DFT results

[HSE06+D3(BJ)] monoclinic F2H4P2Sn [C2/m, monoclinic], biaxially strained by -1% in the (001) plane: lowest zone-center optical phonon frequency (negative if imaginary) = 69.40 1/cm
[HSE06 hybrid DFT] tetragonal AlIn2Ir3 [P4/mmm, tetragonal], biaxially strained by +2.4% in the (001) plane: lowest zone-center optical phonon frequency (negative if imaginary) = 66.12 1/cm
[SevenNet-l3i5 (machine-learned potential)] orthorhombic PbSeSnTe [Pmm2, orthorhombic]: lowest zone-center optical phonon frequency (negative if imaginary) = 18.52 1/cm
[r2SCAN meta-GGA] kesterite-type Cu2S4SnZn, biaxially strained by +3.6% in the (001) plane: lowest zone-center optical phonon frequency (negative if imaginary) = 73.97 1/cm
[r2SCAN+D3(BJ)] monoclinic Bi2BrISe2 [Pm, monoclinic], +1.6% uniaxial strain parallel to [001]: lowest zone-center optical phonon frequency (negative if imaginary) = 38.00 1/cm
[HSEsol] MgCdPt2In2 [P-4m2]: lowest zone-center optical phonon frequency (negative if imaginary) = 75.47 1/cm
[DFT (PBEsol)] orthorhombic O2Si [Pna2_1, orthorhombic]: lowest zone-center optical phonon frequency (negative if imaginary) = 95.25 1/cm
[DFT (PBEsol)] tetragonal Ge2Si3Sn [I-4m2, tetragonal], at a pressure of 2 GPa: lowest zone-center optical phonon frequency (negative if imaginary) = 57.79 1/cm, mean κ_lat (T = 300 K) = 22.03 W m-1 K-1, lattice thermal conductivity perpendicular to the c axis at 300 K = 25.89 W m-1 K-1, lattice thermal conductivity (κxx + κyy + κzz)/3 at 300 K with one isotope per element = 24.14 W m-1 K-1
[PET-OMat-S+D3(BJ) (machine-learned potential)] monoclinic C10H8Br2Fe [P2_1, monoclinic], at a pressure of 4 GPa: lowest zone-center optical phonon frequency (negative if imaginary) = 51.84 1/cm
[HSE06 hybrid DFT] D022 Ni3V, uniaxial strain ∥ [001]: +1.6%, transverse dimensions constant: lowest zone-center optical phonon frequency (negative if imaginary) = 190.6 1/cm
[PET-MAD-S 1.6 (machine-learned potential)] AgGa2AsTe2 [I-4m2]: lowest zone-center optical phonon frequency (negative if imaginary) = 37.17 1/cm
[PET-MAD-S 1.6 (machine-learned potential)] cubic AuNb3 [Pm-3n, cubic]: lowest zone-center optical phonon frequency (negative if imaginary) = 47.38 1/cm